First-principles data

crystal & space group & method & remark & bulk over shear modulus & longitudinal sound speed [km/s] & transverse sound speed [km/s] & mean sound speed [km/s] & Debye temperature [K] & minimum lattice thermal conductivity [W/(m K)] \\
\hline
HfTi2AlN & Cmcm & DFT-r2SCAN & metallic, and in good metals electrons carry most of the heat & 1.35 & 6.59 & 4.02 & 4.44 & 539 & 1.4 \\
TlBS3 & P21/c & DFT-r2SCAN & - & 1.95 & 2.84 & 1.57 & 1.74 & 185 & 0.42 \\
orthorhombic Nb$_2$Rh$_5$Al & Pbam, No. 55 & DFT-r2SCAN & metallic, and in good metals electrons carry most of the heat & 2.23 & 6.17 & 3.27 & 3.66 & 446 & 1.2 \\
tetragonal Ca$_2$Ni$_3$IrGa$_4$ & P-4m2, No. 115 & DFT-r2SCAN & metallic, and in good metals electrons carry most of the heat & 3.21 & 4.54 & 2.13 & 2.40 & 279 & 0.75 \\
orthorhombic Mg$_6$RhPt$_5$ & Cmmm, No. 65 & DFT-r2SCAN & metallic, and in good metals electrons carry most of the heat & 2.94 & 4.15 & 2.01 & 2.25 & 270 & 0.74 \\
hexagonal LaCuZn & P-6m2, No. 187 & DFT-r2SCAN & metallic, and in good metals electrons carry most of the heat & 4.60 & 3.38 & 1.39 & 1.57 & 168 & 0.44 \\
orthorhombic TaMo$_3$B$_2$C$_2$ & Amm2, No. 38 & DFT-r2SCAN & metallic, and in good metals electrons carry most of the heat & 1.55 & 7.79 & 4.59 & 5.09 & 691 & 2.0 \\
hexagonal TaMnB$_4$ & P6/mmm, No. 191 & DFT-r2SCAN & metallic, and in good metals electrons carry most of the heat & 1.20 & 6.86 & 4.31 & 4.74 & 690 & 2.1 \\
cubic Ba$_4$AgSb$_3$O$_{12}$ & Im-3m, No. 229 & DFT-r2SCAN & - & 2.00 & 5.58 & 3.06 & 3.41 & 415 & 1.1 \\
orthorhombic Lu$_3$Cu$_4$Si$_4$ & Immm, No. 71 & DFT-r2SCAN & metallic, and in good metals electrons carry most of the heat & 1.36 & 5.33 & 3.24 & 3.58 & 425 & 1.0 \\
tetragonal Ti$_5$MoRu$_4$ & P4/mmm, No. 123 & DFT-r2SCAN & metallic, and in good metals electrons carry most of the heat & 2.27 & 6.43 & 3.39 & 3.79 & 461 & 1.2 \\
trigonal Sc$_2$Au$_3$Al & P-3m1, No. 164 & DFT-r2SCAN & metallic, and in good metals electrons carry most of the heat & 4.45 & 3.81 & 1.58 & 1.79 & 203 & 0.56 \\
orthorhombic cadmium selenate & Pmn2$_1$, No. 31 & DFT-r2SCAN & - & 2.34 & 4.18 & 2.18 & 2.44 & 305 & 0.84 \\
rhombohedral Ni$_2$CrTi$_3$(PO$_4$)$_6$ & R3, No. 146 & r²SCAN+U & - & 2.23 & 8.27 & 4.39 & 4.90 & 638 & 1.8 \\
orthorhombic Ba$_2$GeSi & Amm2, No. 38 & DFT-r2SCAN & metallic, and in good metals electrons carry most of the heat & 1.64 & 3.56 & 2.07 & 2.29 & 214 & 0.42 \\
Li2VF6 & P42/mnm & r²SCAN+U & - & 1.69 & 5.67 & 3.26 & 3.62 & 494 & 1.4 \\